Calculated properties

1. Au2Ga3Mg3Pt [P-62m, no. 189]: DFT (r2SCAN) main component V_zz of the EFG tensor at Mg 0.42 ×10²¹ V/m², EFG asymmetry parameter η at the Mg site 0.65, Mg NQCC (absolute value) 2.04 MHz, highest Mg NQR frequency 0.572 MHz, main component V_zz of the EFG tensor at Ga -3.45 ×10²¹ V/m², EFG asymmetry parameter η at the Ga site 0.63
2. pyrochlore yttrium hafnate [Fd-3m, no. 227]: DFT (r2SCAN) clamped-ion dielectric permittivity ε(∞) 4.20, vibrational part of the static dielectric constant 31.7, refraction index 2.05, birefringence 0.000, sub-bandgap reflectance 0.118, high-frequency polarizability α_∞ 17.6 Å³ per formula unit
3. BiCa2InS5 [Cmc21, no. 36], at 6 GPa: hybrid DFT (HSE06) computed lowest direct bandgap 2.790 eV
4. gallium(II) sulfide [R-3m, no. 166], positive charge carriers (holes): HSE06 with spin–orbit coupling max. power factor/τ (T = 300 K) 7.3 ×10¹⁰ W/(m K² s), max. power factor/τ (T = 600 K) 18 ×10¹⁰ W/(m K² s), max. power factor/τ (T = 900 K) 29 ×10¹⁰ W/(m K² s)
5. Ba5PuN4H2 [Amm2]: DFT (r2SCAN) valence band effective density of states N_v at 300 K 2.4e+20 per cm³, ΔE to next VB (same spin) 0.00 eV, absolute VBM↑–VBM↓ separation 0.34 eV
6. AuPSi [R3m, no. 160]: DFT (r2SCAN) elastic modulus c11 135 GPa, elastic modulus c12 28.7 GPa, elastic modulus c13 44.3 GPa, elastic modulus c33 369 GPa, elastic modulus c44 19.0 GPa, elastic modulus c14 3.1 GPa
7. Bi2Sn2Te5 [P-3m1], at 300 K: r²SCAN+rVV10 percentage ratio of third-order to harmonic forces under classical thermal sampling 22, four-phonon percentage of the total scattering rate of heat-carrying phonons 15, 100 × κ_C/(κ_P + κ_C) 6
8. At3CaNa [P63/mmc, no. 194], at 3 GPa: DFT (r2SCAN) relative volume variation -16.34 %
9. Se5SnZn3 [C2221, no. 20]: r²SCAN+rVV10 ρ_calc 5.31 g/cm3, energy relative to competing phases 24 meV per atom, atomization energy per atom 3.12 eV/atom
10. F5GaSi [Immm, no. 71]: DFT (r2SCAN) DOS effective mass m_d* of the conduction band 6.9 m₀, electron effective density of states (Nc) at 300 K 4.6e+20 per cm³, energy separation to the next conduction band 2.47 eV, m_h* 2.4 m₀, m_dh* 9.2 m₀, valence band effective density of states N_v at 300 K 7e+20 per cm³
11. In2MnTi6 [P-62m, no. 189]: r²SCAN with spin–orbit coupling magnetocrystalline anisotropy constant 0.077 MJ/m³, magnetic anisotropy energy (MAE) 0.077 meV per magnetic atom
12. CuO8P2Sr2 [C2/m, no. 12], at 600 K: DFT (r2SCAN) heat-carrier mean free path (median) 5.7 nm, v_median of heat-carrying phonons 2.8 km/s, median lifetime of the phonons responsible for heat conduction 1.9 ps
13. Fe2PdPtSi2 [P4mm, no. 99], Ru_Fe center, 1 in 8: BEEF-vdW N(E) within ~0.4 eV of E_F 0.609 states/eV per atom, electron spin polarization in an energy window around E_F -62.05 %, net spin magnetic moment per cell 14.54 μ_B, maximum spin magnetic moment on a single atom 2.133 μ_B
14. cubic perovskite BaNbO3 [Pm-3m, no. 221]: DFT (r2SCAN) mean Bader basin volume V_Bader of Ba 21.3 Å³, mean Bader basin volume V_Bader of Nb 10.0 Å³, mean Bader basin volume V_Bader of O 12.6 Å³
15. Ca2MgO6Pt [P21/c, no. 14]: DFT (r2SCAN) m(Pt) 0.57 μ_B
16. SrYNiO4 [I4mm]: r²SCAN+U main component V_zz of the EFG tensor at Ni 1.01 ×10²¹ V/m², EFG asymmetry parameter η at the Ni site 0.00, Ni NQCC (absolute value) 3.97 MHz, highest Ni NQR frequency 1.98 MHz
17. Cd2Fe3Si [R-3m, no. 166], +1.6% biaxial strain in the (0001) plane: DFT (r2SCAN) (remark: doubtful) energy relative to the unstrained structure 4.538 meV per atom
18. Br4Cl2K2Zr [C2/m, no. 12]: r²SCAN+rVV10 computed E_g (direct) 3.12 eV
19. chalcopyrite silver gallium sulfide, +1.6% biaxial strain in the (110) plane: hybrid DFT (HSE06) (remark: doubtful: two programs disagree under PBEsol) energy relative to the unstrained structure 3.481 meV per atom
20. PbSb2O6-type calcium metaantimonate [P-31m, no. 162], La_Ca center, in the growth that favours it most: r²SCAN with HSE06 band edges (remark: further charges may be stable) ΔE_f(q = +1) with the Fermi energy at the VBM -3.48 eV
21. Bi2GaTa3Zr3 [P-62m, no. 189]: DFT (r2SCAN) (remark: doubtful: the cell's symmetry or starting geometry may have kept it from a lower structure) atomic volume 21.0 Å³ per atom
22. Cd2Sb2Sr [P-3m1, no. 164]: r²SCAN with spin–orbit coupling (remark: The undoped crystal's own electrons and holes change the coefficient by 10 μV/K or more up to 10¹⁸ per cm³ at 300 K, up to 10¹⁹ at 600 K and up to 10¹⁹ at 900 K, and the second set's often at heavier doping and lower temperature too. Those values, of which some even have their sign reversed, hang on the gap, and on giving electrons and holes the same relaxation time. r2SCAN usually makes a gap too narrow. HSE06 gives these bands a gap of 0.40 eV) S_undoped(300 K) -154 μV/K, S_undoped(600 K) -125 μV/K, S_undoped(900 K) -94 μV/K
23. Ba2O8Sn3 [C2/m, no. 12], Va_Ba center, in the growth that favours it most: r²SCAN with HSE06 band edges formation energy (E_F = E_g/2) 3.14 eV
24. Li2O2 [Pnma]: DFT (r2SCAN) n(O 2p) per atom summed over filled states 4.7, VBM-referenced center of mass of the occupied O 2p partial DOS -3.63 eV